{"formula": "cubic Rb2TeCl6(110)/monoclinic ZnWO4(110) interface", "xc": "r2SCAN+rVV10", "work of separation [J/m²]": 0.492, "shortest distance across [Å]": 2.35, "interface dipole [eV]": -1.35}
{"formula": "MgB2", "sg": "Cmmm", "xc": "r2SCAN", "logarithmic mean energy of the phonons that couple in r2SCAN [meV]": 47.4, "London penetration depth without defects in r2SCAN [nm]": 42, "coherence length without defects in r2SCAN [nm]": 258, "spread of the superconducting gap over the Fermi surface in r2SCAN [%]": 70, "product of λ and the phonons' mean square energy in r2SCAN [meV²]": 1873}
{"formula": "ordered CaIn0.5Ga0.5F4", "sg": "P2/m", "xc": "r2SCAN", "bulk modulus [GPa]": 54}
{"formula": "YVPt6", "sg": "P4/mmm", "xc": "r2SCAN", "volume [Å³/atom]": 16.0}
{"formula": "Gd2CoAl4Ge2", "sg": "I4/mmm", "xc": "r2SCAN", "log moment slope with log volume": 0.02, "hydrostatic bulk modulus [GPa]": 96.2}
{"formula": "MnInAlTe4", "sg": "I-4", "case": "evaluated at temperature T = 300 K", "xc": "r2SCAN+rVV10", "lattice thermal conductivity (a) [W/(m K)]": 3.1, "lattice thermal conductivity (b) [W/(m K)]": 3.1, "lattice thermal conductivity (c) [W/(m K)]": 4.4}
{"formula": "YFe2Al", "sg": "Pmma", "xc": "r2SCAN", "electrons per atom (filled shells, Y 4d)": 2.2, "band centre from the Fermi level (filled shells, Y 4d) [eV]": -2.16, "electrons per atom (filled shells, Fe 3d)": 6.8, "band centre from the Fermi level (filled shells, Fe 3d) [eV]": -2.36, "electrons per atom (filled shells, Al 3p)": 2.4, "band centre from the Fermi level (filled shells, Al 3p) [eV]": -2.48}
{"formula": "Y2Zn12Ga5", "sg": "R-3m", "xc": "r2SCAN", "calculated band gap [eV]": 0.00}
{"formula": "Be3Ir on top of a-SiO2", "xc": "r2SCAN with HSE06 band edges", "remark": "a learned potential made the glass; doubtful", "hole barrier [eV]": 5.491}
{"formula": "amorphous Ti30Mg28Zr23N19", "xc": "r2SCAN", "remark": "a learned potential made the glass; some cells are partly ordered", "harmonic heat capacity (100 K) [J/(g K)]": 0.261, "harmonic heat capacity (150 K) [J/(g K)]": 0.362, "harmonic heat capacity (200 K) [J/(g K)]": 0.422, "harmonic heat capacity (250 K) [J/(g K)]": 0.460, "harmonic heat capacity (300 K) [J/(g K)]": 0.485, "harmonic heat capacity (400 K) [J/(g K)]": 0.513}
{"formula": "KTa0.5Sb0.5O3/Sr0.5Pb0.5Sn0.5Ge0.5O3 heterostructure, strained to SrTiO3 (001)", "xc": "a dielectric-dependent hybrid with spin–orbit coupling", "remark": "this method failed a lab check: barrier for electrons", "electron barrier from the first layer into the second [eV]": -1.768}
{"formula": "TaNb6Ni6", "sg": "R-3m", "xc": "r2SCAN", "plasma frequency [eV]": 2.85, "rms Fermi velocity [×10⁵ m/s]": 2.25, "resistivity times mean free path [×10⁻¹⁶ Ω m²]": 15.0, "lowest plasma frequency [eV]": 2.64, "highest plasma frequency [eV]": 3.23, "resistivity times mean free path along best axis [×10⁻¹⁶ Ω m²]": 12.2}
{"formula": "skutterudite Sn3Ir2Se3", "xc": "HSE06", "calculated band gap [eV]": 1.10}
{"formula": "MnFeRh4Ga2", "sg": "P4/mmm", "xc": "r2SCAN", "field gradient Vzz (Rh) [×10²¹ V/m²]": 1.05, "field gradient's asymmetry (Rh)": 0.99}
{"formula": "HfCuAu4", "sg": "C2/m", "xc": "r2SCAN", "states at Fermi level with spin-orbit coupling [per eV per atom]": 0.46}
{"formula": "Y3Mg3PtCu2", "sg": "P-62m", "xc": "r2SCAN", "states at Fermi level with spin-orbit coupling [per eV per atom]": 0.95, "cohesive energy with spin-orbit coupling [eV/atom]": 3.81}
{"formula": "La6Rh3Zn", "sg": "P21/m", "xc": "r2SCAN", "volume [Å³/atom]": 29.9}
{"formula": "stibnite Sb2S3", "case": "free-standing 2D crystal, thickness of 2 layers", "xc": "rev-vdW-DF2", "cleavage energy [J/m2]": 0.51}
{"formula": "TiV3Al2", "sg": "P4/nmm", "xc": "r2SCAN", "states at the Fermi level [per eV per atom]": 0.52}
{"formula": "Fm-3m NbN(100) on Pmn21 Cu2CdSiS4(010)", "xc": "r2SCAN+rVV10", "shortest distance across [Å]": 2.01, "interface dipole [eV]": -0.80}
{"formula": "V2Zn2Ga", "sg": "Cmcm", "xc": "r2SCAN", "electrons per atom (filled shells, V 3d)": 4.0, "band centre from the Fermi level (filled shells, V 3d) [eV]": -1.38, "electrons per atom (filled shells, Zn 3d)": 10, "band centre from the Fermi level (filled shells, Zn 3d) [eV]": -7.93, "electrons per atom (filled shells, Ga 4s)": 1.3, "band centre from the Fermi level (filled shells, Ga 4s) [eV]": -7.06}
{"formula": "CsC2N5", "sg": "C2/c", "xc": "r2SCAN", "mean Bader basin volume (Cs) [Å³]": 37.5, "mean Bader basin volume (C) [Å³]": 9.0, "mean Bader basin volume (N) [Å³]": 16.6}
{"formula": "ZrIrBi", "sg": "F-43m", "case": "evaluated at temperature T = 300 K", "xc": "r2SCAN", "frequency below which heat is carried (50%) [cm-1]": 55, "frequency below which heat is carried (90%) [cm-1]": 103}
{"formula": "Zr2Nb4C3Sb3", "sg": "C2/c", "xc": "r2SCAN", "mean Bader charge (Zr) [e]": 1.67, "mean Bader charge (Nb) [e]": 1.32, "mean Bader charge (C) [e]": -1.96, "mean Bader charge (Sb) [e]": -0.91}